Simulation summary

Calculations on electrons in the conduction band of Li2Nb4O11 [C2/c] with HSE06+SOC yield an absolute Seebeck coefficient S(T = 300 K) at doping level N = 1e+18 cm⁻³ of -632 uV/K, an absolute Seebeck coefficient S(T = 300 K) at doping level N = 1e+19 cm⁻³ of -434 uV/K, an absolute Seebeck coefficient S(T = 300 K) at doping level N = 1e+20 cm⁻³ of -241 uV/K and an absolute Seebeck coefficient S(T = 300 K) at doping level N = 1e+21 cm⁻³ of -67 uV/K. With r2SCAN meta-GGA, we obtain for Pt6Si5 [P2_1/m] a root-mean-square displacement of Pt along one axis at 298 K of 0.074 Å and a root-mean-square displacement of Si along one axis at 298 K of 0.081 Å. Calculations on MoFePt2 [I4/mmm] with r2SCAN meta-GGA yield a Fermi-level density of states of 0.56 per eV per atom. Calculations on Si0.493B0.288N0.219:H glass (27 at.% H, 2.413 g/cc) with r2SCAN+rVV10 (remark: a learned potential made the glass) yield an isochoric specific heat capacity from harmonic phonons at 500 K of 1.19 J g⁻¹ K⁻¹ and an isochoric specific heat capacity from harmonic phonons at 600 K of 1.29 J g⁻¹ K⁻¹. With r2SCAN+U, we obtain for Li5Fe2(CO3)2(PO4)2 [P1] a mh* along a of 5.9 m_0. Calculations on the Rb2Se(111)/In6WO12(0001) heterojunction with r2SCAN+rVV10 with HSE06 band edges yield a valence band discontinuity ΔEv (positive if higher in the film) of 3.20 eV and a conduction band discontinuity ΔEc (positive if higher in the film) of 2.11 eV. Calculations on Ba2PtZn7 [P-4m2] with r2SCAN meta-GGA yield a hyperbolic bandwidth of 0.00 eV and an interband ε2 averaged over 800–2500 nm of 44. Calculations on Ca2Pd5Cu2Ge [P4/mbm] with r2SCAN meta-GGA yield a lightness (L*) of 79, a CIE 1976 a* coordinate of 1, a b* value of 2 and a C* of 3. With HSE06 hybrid DFT, we obtain for Ba3GaI2 [C2/m] a calculated energy band gap of 0.0 eV. With r2SCAN meta-GGA, we obtain for Ti3Rh2Cd3 [P-62m] a calculated density of 8.29 g/cm3, a formation energy ΔEcp relative to the most competing phases of 32 meV atom⁻¹, a cohesive energy per atom of 3.94 eV/atom and a N(EF) of 0.53 per eV per atom. With PET-OMat-S (machine-learned potential), we obtain for InGa3As2Sb2 [R3m] a lowest Γ-point phonon frequency excluding acoustic modes (imaginary reported as negative) of 22.55 cm^-1. Calculations on NaO [P6_3/mmc] with DFT-LDA yield a lowest Γ-point phonon frequency excluding acoustic modes (imaginary reported as negative) of 111.2 cm^-1, a ⟨ε∞⟩ of 2.744, a direction-averaged n(0) of 1.657 and a double refraction (ne − no) of 0.206.